crystal & symmetry & system & theory & remark & result \\
\hline
InGaO2 & I-4m2 & - & r²SCAN & - & formation energy -1.48 eV per atom \\
Pb5Zr4TiO15 & Cm & - & r²SCAN & signs depend on the cell's orientation & piezoelectric charge coefficient d31 34.2 pC/N; piezoelectric charge coefficient d32 5.3 pC/N; piezoelectric charge coefficient d33 -42.2 pC/N; piezoelectric charge coefficient d35 24.3 pC/N \\
La3Mg2In3 & Immm & - & r²SCAN & - & per-atom electron population of the occupied In(5p) states 2.3; occupied In 5p band center relative to the Fermi level -1.74 eV \\
CaPbZn & P6₃mc, no. 186 & - & r²SCAN & - & density of states at the Fermi level with spin-orbit coupling 0.13 per eV per atom \\
Ga₀.₇₅₄Al₀.₂₄₆P & F-43m, no. 216 & disordered solid solution & r²SCAN & - & enthalpy of mixing 2.1 meV per atom; mixing enthalpy interaction parameter 0.023 eV per shared site; ρ_calc 3.68 g/cm³; departure of the cell volume from Vegard's law (positive if larger) 0.0 % \\
Ag₄CuI₅ & P4/n, no. 85 & - & DD-r2SCANH with spin-orbit coupling & - & calculated band-gap energy 2.68 eV \\
Au₆LaY₂ & Immm, no. 71 & - & r²SCAN & - & ε1 at 633 nm -4.4; imaginary permittivity ε″ at 633 nm 11 \\
AlSb(001) covered by ScRh & - & - & r2SCAN with HSE06 band edges & this method failed its lab check & Schottky barrier to the conduction band 0.92 eV; Schottky barrier to the valence band 0.65 eV \\
Mg₂S₈Sc₃V & R-3m, no. 166 & - & r²SCAN & - & bulk modulus B0 77 GPa \\
TaTc₂Ti & Fm-3m, no. 225 & - & r²SCAN & - & bulk modulus B0 244 GPa \\
BaMg₂O₇Ti₂ & Imm2, no. 44 & free holes & r2SCAN + spin-orbit coupling & - & thermopower at room temperature for a doping level of 1e+18 cm⁻³ 659 μV K⁻¹; thermopower at room temperature for a doping level of 1e+19 cm⁻³ 461 μV K⁻¹; thermopower at room temperature for a doping level of 1e+20 cm⁻³ 265 μV K⁻¹; thermopower at room temperature for a doping level of 1e+21 cm⁻³ 85 μV K⁻¹ \\
PSbSnZn & Cc, no. 9 & free holes & HSE06 + spin-orbit coupling & - & thermopower at room temperature for a doping level of 1e+18 cm⁻³ 352 μV K⁻¹; thermopower at room temperature for a doping level of 1e+19 cm⁻³ 174 μV K⁻¹; thermopower at room temperature for a doping level of 1e+20 cm⁻³ 68 μV K⁻¹; thermopower at room temperature for a doping level of 1e+21 cm⁻³ 30 μV K⁻¹ \\
(010) As₃BGa₃N surface & Cm, no. 8 & 5.5 Å film & GGA-PBEsol & - & surface ionisation energy 5.00 eV \\
BaPtTe & P6₃/mmc, no. 194 & - & r2SCAN+rVV10 & without LO-TO splitting & highest-frequency Γ mode without LO–TO splitting 135 cm^-1 \\
monolayer Sb2Te3 on Pd(111) & - & - & r2SCAN+rVV10 & - & unrelaxed W_sep 1.852 J/m^2; sheet-to-surface distance 2.201 Å; WF of the contact 5.289 eV; vacuum-level shift ΔE_vac upon sheet adsorption -0.678 eV \\
YPd6Ga4 & P-6m2 & - & r²SCAN & - & Y 4d partial density of states at the Fermi level per eV per Y atom 1.06; Pd 4d partial density of states at the Fermi level per eV per Pd atom 0.28; Ga 4s partial density of states at the Fermi level per eV per Ga atom 0.083; Ga 4p partial density of states at the Fermi level per eV per Ga atom 0.48 \\
As₂CeCu & P4/nmm, no. 129 & - & r²SCAN & - & atomic volume 19.9 Å^3/atom \\
tetragonal NbAs(001) covered by cubic Th(100), fit 2 & - & - & r2SCAN+rVV10 & - & shortest interatomic distance across the interface 3.11 Å \\
osmium sesquisilicide & Pbcn, no. 60 & N_Si center, site 8d at 0.13 0.4 0.4 & r2SCAN with HSE06 band edges & further charges may be stable & zero-phonon line (ZPL) for hole capture at q = 0 0.84 eV; lattice reorganization energy λ (h⁺ capture, initial q = 0) 0.22 eV; mean energy of the phonons coupled to hole capture by a centre of charge 0 32 meV; classical activation barrier to radiationless hole capture at a centre of charge 0 0.42 eV; emission peak energy for radiative hole capture in charge state 0 0.61 eV; FWHM at room temperature of the luminescence from hole capture by a centre of charge 0 0.27 eV \\
B₂Nb₂V & P4/mbm, no. 127 & - & r²SCAN & - & size of the V NMR quadrupolar coupling CQ 1.61 MHz; highest zero-field quadrupole resonance frequency of the V nuclei 0.345 MHz; electric field gradient Vzz at B -0.04 ×10²¹ V/m² \\
B3 beryllium selenide & - & +2.4% biaxial strain in the (111) plane & CAM-B3LYP & - & wavenumber of the lowest-lying optical phonon at the Brillouin zone centre (negative if imaginary) 468.2 cm^-1 \\
CuO₈PtRu₂ & Immm, no. 71 & -1.5% biaxial strain in the (100) plane, other dimensions held & GGA-PBEsol & - & wavenumber of the lowest-lying optical phonon at the Brillouin zone centre (negative if imaginary) -54.53 cm^-1 \\
Ag₂GaInO₄ & P-3m1, no. 164 & Mg_Ga center & r2SCAN with HSE06 band edges & - & E(0/1−) - E_VBM 0.17 eV; E_CBM - E(0/1−) 1.58 eV \\
(110) Al₄BaO₇ surface & C2/c, no. 15 & terminated by AlO over O, from the bulk band edges & r²SCAN & - & surface ionisation energy 5.56 eV \\
Bi2SeS2 & Pnma & - & r²SCAN & - & bulk modulus B0 28 GPa \\
NaMgPSO₃·9H₂O & P2₁, no. 4 & - & r2SCAN+rVV10 & - & C44 12.7 GPa; C55 12.1 GPa; C66 9.8 GPa; C15 -1.5 GPa; C25 1.8 GPa; C35 2.4 GPa \\
litharge (lead(II) oxide) & - & Va_O center & r2SCAN+rVV10 with HSE06 band edges & further charges may be stable & FWHM at room temperature of the luminescence from hole capture by a centre of charge 0 0.41 eV \\
Ba2Bi2O7 & Imma & - & r²SCAN & - & atomic volume 16.4 Å^3/atom \\
Ba₂F₈Np & C2/m, no. 12 & - & r²SCAN & - & convex hull distance ΔE_hull 1 meV per atom; cohesive energy 5.54 eV per atom; ρ_calc 6.43 g/cm³; formation enthalpy with spin-orbit coupling -4.135 eV per atom \\
yttrium oxytungstate & P2₁2₁2₁, no. 19 & - & r²SCAN & - & constant-volume specific heat (Cv, 298 K) 0.374 J/(g K) \\
RbBaUS4 & I4mm & - & r2SCAN+rVV10 & - & effective mass of electrons 4.80 m0 \\
hexagonal lanthanum oxide & - & Va_La-N_O complex & HSE & the host may rearrange around N_O–v_La(0); the host may rearrange around N_O(+3); N_O(+3) may not be converged & association energy (N_O³⁺ + Va_La³⁻ → (N_O–Va_La)⁰, positive = bound) 2.72 eV \\